formula  symmetry  theory  result
Ba2LaNpS6  P21/c  r2SCAN+rVV10  unit cell volume (Z = 2) 572.0 Å³
bcc Mo  -  DFT-LDA  cell volume V 30.13 Å³; number of atoms in the cell 2
Ag2InCl5  Cmcm  DFT (PBEsol)  conventional cell volume (32 atoms) 842.8 Å³; volume per atom 26.34 Å³
AlBN2  R3m  DFT (PBEsol)  conventional cell volume (hexagonal axes) 98.44 Å³; number of atoms in the cell 12
ScTa4WPt2  P-4m2  DFT (PBE)  conventional cell volume (Z = 1) 139.0 Å³
Ru3Rh  P-6m2  r2SCAN meta-GGA  unit cell volume 54.23 Å³; number of formula units Z 1; volume per atom 13.56 Å³
In4NPAs2  P1  PET-OMat-S (machine-learned potential)  volume of the unit cell (Z = 2) 398.6 Å³
YZnAlGe2  P3m1  r2SCAN meta-GGA  volume of the conventional unit cell 102.2 Å³; number of formula units Z 1